{"compound": "ScAg8In2", "space_group": "C2/m", "method": "DFT-r2SCAN", "ρλ product along the least favorable axis [×10⁻¹⁶ Ω m²]": 21.5}
{"compound": "Rb3LiTl2F9", "space_group": "P-3m1", "method": "DFT-r2SCAN", "ρλ product along the least favorable axis [×10⁻¹⁶ Ω m²]": 620}
{"compound": "B2Ir2LaN", "space_group": "I4/mmm", "method": "DFT-r2SCAN", "ρλ product along the least favorable axis [×10⁻¹⁶ Ω m²]": 26.5}
{"compound": "La2N4P", "space_group": "Pnma", "method": "DFT-r2SCAN", "ρλ product along the least favorable axis [×10⁻¹⁶ Ω m²]": 65.3, "spin polarization of the current [%]": -65}